Simulation summary

r²SCAN+rVV10 run on Zr2AsS2 in R-3m finished: strain ε of the layer when freed from the bulk = 0.0 %, basal spacing of the crystal = 9.04 Å, closest atomic contact between neighboring layers = 3.65 Å
r²SCAN+rVV10 run on GeSbTe3 in R3m, no. 160 finished: strain ε of the layer when freed from the bulk = -0.3 %, basal spacing of the crystal = 10.30 Å, closest atomic contact between neighboring layers = 3.84 Å
r²SCAN+rVV10 run on BaSrNiRh in R3m finished: strain ε of the layer when freed from the bulk = 0.5 %, basal spacing of the crystal = 8.15 Å, closest atomic contact between neighboring layers = 4.83 Å